Calculated properties

r²SCAN+D3(BJ) run on 1T-PtSe2 (space group P-3m1) finished: conventional cell volume (Z = 1) = 62.98 Å³, volume per atom = 20.99 Å³
SevenNet-l3i5 (machine-learned potential) run on TlNb8 (space group Fmmm) finished: conventional cell volume = 678.4 Å³, number of formula units Z = 4
PET-OMAD-S (machine-learned potential) run on AgZn4Al2 (space group C2/m) finished: conventional cell volume = 219.5 Å³, number of atoms in the cell = 14
r2SCAN meta-GGA run on Ga2IrLaGe (space group I4mm) finished: conventional cell volume = 200.8 Å³, number of atoms in the cell = 10
GAM run on tetragonal SiS2 (space group I-42d) finished: conventional cell volume (Z = 4) = 274.3 Å³, volume per atom = 22.86 Å³
PET-OMat-S (machine-learned potential) run on Al4Ga2Sb3As3 (space group P3m1) finished: conventional cell volume (12 atoms) = 320.8 Å³, volume per atom = 26.73 Å³
PBE+U run on VMgGeO5 (space group P-1) finished: conventional cell volume = 174.1 Å³, number of formula units Z = 2, volume per atom = 10.88 Å³
HSE06 hybrid DFT run on AsOF (space group R-3m) finished: conventional cell volume (hexagonal axes) = 236.0 Å³, number of atoms in the cell = 18
PET-MAD-S 1.6 (machine-learned potential) run on KAlO2 (space group Fd-3m) finished: conventional cell volume = 508.3 Å³, number of atoms in the cell = 32, volume per atom = 15.89 Å³
DFT (PBEsol) run on CoMnTi2 (space group P4/mmm) finished: conventional cell volume = 50.24 Å³, number of atoms in the cell = 4
DFT (PBEsol) run on Nb2BaCu2O7 (space group I4/mmm) finished: conventional cell volume = 303.9 Å³, number of atoms in the cell = 24
r²SCANh run on Pt8SrBa7Te8O48 (space group P312) finished: conventional cell volume = 1095 Å³, number of formula units Z = 1
r2SCAN meta-GGA run on Ni2Cr (space group Cmcm) finished: conventional cell volume = 127.0 Å³, number of atoms in the cell = 12
r2SCAN meta-GGA run on Al2Au5Cu2 (space group P1) finished: conventional cell volume (18 atoms) = 280.6 Å³
DFT (PBEsol) run on MoZrTa2P4 (space group P3m1) finished: conventional cell volume = 125.8 Å³, number of formula units Z = 1, volume per atom = 15.72 Å³
r2SCAN meta-GGA run on GaZnAg6 (space group P-1) finished: conventional cell volume (8 atoms) = 141.0 Å³
r²SCAN+rVV10 run on Bi2NdLiNa2 (space group P3m1) finished: conventional cell volume = 161.3 Å³, number of atoms in the cell = 6, volume per atom = 26.89 Å³
BLYP run on α-Zr (space group P63/mmc) finished: conventional cell volume (2 atoms) = 48.34 Å³, volume per atom = 24.17 Å³
r²SCAN+rVV10 run on Bi2Cr4O15 (space group C2) finished: conventional cell volume (Z = 2) = 648.1 Å³
r2SCAN meta-GGA run on AgCuSe (space group P63/mmc) finished: conventional cell volume = 108.6 Å³, number of formula units Z = 2, volume per atom = 18.10 Å³
PET-OMat-S+D3(BJ) (machine-learned potential) run on BeGeAs2 (space group I-42d) finished: conventional cell volume = 312.4 Å³, number of formula units Z = 4, volume per atom = 19.52 Å³
r2SCAN meta-GGA run on V3ScO9 (space group C2/c) finished: conventional cell volume (Z = 4) = 854.9 Å³
SevenNet-l3i5 (machine-learned potential) run on Zn3MgSe2Te2 (space group Pmm2) finished: conventional cell volume = 220.0 Å³, number of formula units Z = 1
PET-OMat-S (machine-learned potential) run on zinc hexafluorostannate (ZnSnF6) (space group R-3) finished: conventional cell volume (hexagonal axes) = 349.9 Å³, number of formula units Z = 3
r²SCAN+rVV10 run on Bi2SiS5 (space group P2_1/c) finished: conventional cell volume (Z = 4) = 790.4 Å³, volume per atom = 24.70 Å³
r²SCAN+D3(BJ) run on Ag3Cl5F (space group Imm2) finished: conventional cell volume (18 atoms) = 410.4 Å³
DFT (PBE) run on ordered Ge0.5Sn0.5S0.5Te0.5 (space group P4/mmm) finished: conventional cell volume = 108.0 Å³, number of atoms in the cell = 4, volume per atom = 27.00 Å³
PBE+D3(BJ) run on SnSeS (space group P1) finished: conventional cell volume (9 atoms) = 215.9 Å³
r2SCAN meta-GGA run on InPd3AuNi (space group P-6m2) finished: conventional cell volume (Z = 1) = 94.06 Å³, volume per atom = 15.68 Å³
DFT (PBEsol) run on TiTaVSi6 (space group P2) finished: conventional cell volume (Z = 1) = 122.0 Å³
MACE-MPA-0 (machine-learned potential) run on ordered SrMo2Si0.5Ge1.5C (space group I4mm) finished: conventional cell volume = 412.4 Å³, number of atoms in the cell = 24
r2SCAN meta-GGA run on GaInAl3Pt (space group I2_12_12_1) finished: conventional cell volume = 454.9 Å³, number of atoms in the cell = 24, volume per atom = 18.95 Å³